Simulation summary

1. NiAgY2O5 (Pbcm, no. 57): r²SCAN+U formation energy from the elements -2.37 eV per atom
2. SnSi5N8 (F-43m): GLLB-SC CBM effective mass 0.49 m_0
3. Cs2PtF6 (cesium hexafluoroplatinate(IV)) (P-3m1, no. 164), positive charge carriers (holes): r²SCAN+SOC (remark: The holes are so heavy that they may hop rather than move in bands, which the calculation assumes) absolute Seebeck coefficient S(T = 900 K) at doping level N = 1e+18 cm⁻³ 810 uV/K, absolute Seebeck coefficient S(T = 900 K) at doping level N = 1e+19 cm⁻³ 612 uV/K, absolute Seebeck coefficient S(T = 900 K) at doping level N = 1e+20 cm⁻³ 413 uV/K, absolute Seebeck coefficient S(T = 900 K) at doping level N = 1e+21 cm⁻³ 209 uV/K
4. CuPt4Pd7 (P-3m1, no. 164): r²SCAN DOS at the Fermi level 1.51 per eV per atom
5. ScMo2O6 (P21/c): r²SCAN average volume per atom 11.3 A^3/atom
6. TiNbS4 (P2/m): r²SCAN+rVV10 position of the reflectivity dip 420 nm, reflectance R(λ_dip) 18 %
7. ErNaS2 (R-3m, no. 166), Na-on-Er antisite defect: r²SCAN with HSE06 band edges number of unpaired electrons outside 4f shells in charge state 0 0.00, number of unpaired electrons outside 4f shells in charge state -1 1, number of unpaired electrons outside 4f shells in charge state -2 0.00
8. Al3Ga2In2As7 (R3m, no. 160): PET-MAD-S 1.6 (machine-learned potential) min. optical phonon freq. at Γ (imag. as negative) 29.84 cm^-1
9. CoV3Hf2 (R-3m, no. 166): SCAN+rVV10 electronic density of states near the Fermi level (within about 0.2 eV) 0.711 states/eV per atom
10. Mn3V5 (P4/mmm, no. 123): r²SCAN ρλ figure of merit along the worst transport axis 26.2 ×10⁻¹⁶ Ω m², degree of spin polarization of the current 9 %
11. NaH2AsO4·H2O (P2_1/m, no. 11), electrons in the conduction band: HSE06+SOC absolute Seebeck coefficient S(T = 600 K) at doping level N = 1e+18 cm⁻³ -503 uV/K, absolute Seebeck coefficient S(T = 600 K) at doping level N = 1e+19 cm⁻³ -307 uV/K, absolute Seebeck coefficient S(T = 600 K) at doping level N = 1e+20 cm⁻³ -132 uV/K
12. CuLuS2 (P3m1, no. 156): r²SCAN maximum longitudinal piezoelectric stress coefficient 0.43 C m⁻², maximum longitudinal piezoelectric strain coefficient 4.3 pC/N, maximum shear piezoelectric response d_shear 8.2 pC/N, absolute value of the hydrostatic piezoelectric charge coefficient 1.2 pC/N, maximum g_33 over all directions 32.8 mV m/N, largest squared electromechanical coupling coefficient for thickness vibration 0.9 %